Simulation summary

At the r²SCAN level, La7Rh3 (space group P63mc) shows a unit cell volume (20 atoms) of 588.0 Å³.
At the r²SCAN+rVV10 level, C5H7Cl2NO2 (space group P21/c) shows a unit cell volume of 735.8 Å³, a number of formula units Z of 4 and a volume per atom of 10.82 Å³.
According to r²SCAN+rVV10, Y6Si2Te3S (space group C2/m) has a unit cell volume of 632.9 Å³ and a number of atoms in the cell of 24.
At the MACE-MPA-0 (machine-learned potential) level, TaVCrRu (space group P4mm) shows a unit cell volume of 56.73 Å³ and a number of formula units Z of 1.
At the r²SCAN+D3(BJ) level, C2H7N3O2 (space group P-1) shows a unit cell volume (28 atoms) of 214.2 Å³ and a volume per atom of 7.651 Å³.
According to r²SCAN, low-temperature lawsonite CaAl2Si2O7(OH)2·H2O (space group Pna21) has a unit cell volume (Z = 4) of 671.8 Å³.
According to PET-OMAD-S (machine-learned potential), Nb3Sn (space group P63/mmc) has a unit cell volume of 147.4 Å³ and a number of atoms in the cell of 8.
According to r²SCAN+rVV10, Cd3HgTe4 (space group Pm) has a unit cell volume of 277.4 Å³ and a number of formula units Z of 1.
At the LDA level, Ag3Sb (space group Pmm2) shows a unit cell volume (4 atoms) of 73.80 Å³.
According to HSE, La3YO6 (space group R-3) has a unit cell volume (hexagonal axes) of 1043 Å³ and a number of atoms in the cell of 60.
According to r²SCAN, CdSnSi2O7 (space group C2) has a unit cell volume of 263.5 Å³ and a number of formula units Z of 2.
At the SevenNet-0 (machine-learned potential) level, Li2SnF6 (space group P-31m) shows a unit cell volume of 102.2 Å³ and a number of formula units Z of 1.
According to PET-OMAD-S (machine-learned potential), In5Bi3 (space group R3m) has a unit cell volume (hexagonal axes, 24 atoms) of 691.0 Å³.
According to TM, VRuPtPd (space group Pmmm) has a unit cell volume of 55.81 Å³, a number of formula units Z of 1 and a volume per atom of 13.95 Å³.
According to GGA-PBEsol, Ru5Rh (space group P-6m2) has a unit cell volume (6 atoms) of 80.21 Å³.
According to MACE-MPA-0 (machine-learned potential), Mg3Cd (space group Pm-3m) has a unit cell volume of 88.23 Å³ and a number of formula units Z of 1.
According to GGA-PBEsol, FeRuPd2 (space group P3m1) has a unit cell volume of 53.62 Å³ and a number of atoms in the cell of 4.
According to r²SCAN, TiNi (nitinol) (space group Pnma) has a unit cell volume (Z = 4) of 106.9 Å³ and a volume per atom of 13.36 Å³.
According to MACE-MPA-0 (machine-learned potential), Sn5C7Si4 (space group P3m1) has a unit cell volume of 235.5 Å³, a number of formula units Z of 1 and a volume per atom of 14.72 Å³.
At the r²SCAN+rVV10 level, TlAgTe2 (space group P4/nmm) shows a unit cell volume (8 atoms) of 235.0 Å³.
At the r²SCANh level, Ba12Mn23BeP24 (space group I222) shows a unit cell volume of 2616 Å³ and a number of formula units Z of 2.
At the PET-OMat-S (machine-learned potential) level, antiperovskite Sc3InN (space group Pm-3m) shows a unit cell volume (5 atoms) of 89.47 Å³ and a volume per atom of 17.89 Å³.
According to r²SCAN+rVV10, Cs2Se3 (space group Cmc21) has a unit cell volume of 740.6 Å³, a number of formula units Z of 4 and a volume per atom of 37.03 Å³.
According to r²SCAN, Mo3Ni2 (space group C2/m) has a unit cell volume (10 atoms) of 134.6 Å³ and a volume per atom of 13.46 Å³.